DFT results

When amorphous germanium tellurium oxide (Ge/(Ge+Te) = 0.44) is calculated with r²SCAN+rVV10 (remark: a learned potential made the glass), the density is 5.057 g/cm^3, the modulus of elasticity is 52.557 GPa, the average cation CN is 4.172, the average bond length is 1.871 Å and the per-atom formation energy is -1.365 eV/atom. We ran r²SCAN on Zn<sub>2</sub>SnGeAs<sub>4</sub> in I-4 and found that its density is 5.40 g/cm^3, its energy relative to competing phases is 6 meV atom⁻¹ and its crystal binding energy relative to isolated atoms is 2.93 eV/atom. When CaIrSi in Pnma is calculated with r²SCAN, the density is 8.10 g/cm^3, the energy relative to competing phases is 61 meV atom⁻¹, the crystal binding energy relative to isolated atoms is 5.47 eV/atom and the N(E<sub>F</sub>) is 0.42 per eV per atom. When NiVO<sub>3</sub> in Cc is calculated with r²SCAN+U, the density is 5.36 g/cm^3 and the energy relative to competing phases is 46 meV atom⁻¹. When amorphous Zr-Al-Sr-La-O-N (cation ratio Zr:Al:Sr:La = 64:17:14:5, N/(N+O) = 0.38) is calculated with r²SCAN+rVV10 (remark: a learned potential made the glass), the density is 5.02 g/cm^3. When MgCo<sub>2</sub>Si<sub>4</sub>O<sub>10</sub>F<sub>2</sub> in P1 is calculated with r²SCAN+U+rVV10, the density is 3.37 g/cm^3 and the energy relative to competing phases is 8 meV atom⁻¹. We ran r²SCAN on Ta3CrFe4Sb4 in P-43m and found that its density is 10.52 g/cm^3, its crystal binding energy relative to isolated atoms is 4.76 eV/atom and its N(E<sub>F</sub>) is 0.225 per eV per atom. We ran r²SCAN on GaHfN in I4/mmm and found that its density is 8.59 g/cm^3, its energy relative to competing phases is 256 meV atom⁻¹, its crystal binding energy relative to isolated atoms is 5.69 eV/atom and its N(E<sub>F</sub>) is 0.36 per eV per atom. We ran r²SCAN on Sr<sub>7</sub>Ir<sub>4</sub>O<sub>15</sub> in R32 and found that its density is 7.38 g/cm^3, its energy relative to competing phases is 67 meV atom⁻¹ and its crystal binding energy relative to isolated atoms is 5.29 eV/atom. When CoGaNbS<sub>4</sub> in Pc is calculated with r²SCAN+rVV10, the density is 4.34 g/cm^3, the energy relative to competing phases is 48 meV atom⁻¹ and the crystal binding energy relative to isolated atoms is 4.78 eV/atom. When BaTe<sub>3</sub>O<sub>7</sub> in P2<sub>1</sub>/c is calculated with r²SCAN, the density is 5.73 g/cm^3, the energy relative to competing phases is -6 meV atom⁻¹ and the crystal binding energy relative to isolated atoms is 4.17 eV/atom. We ran r²SCAN+rVV10 on amorphous Zn51In40Sn9 oxide (remark: a learned potential made the glass) and found that its density is 6.331 g/cm^3, its modulus of elasticity is 100.582 GPa, its average cation CN is 4.937, its average bond length is 2.079 Å and its per-atom formation energy is -1.676 eV/atom.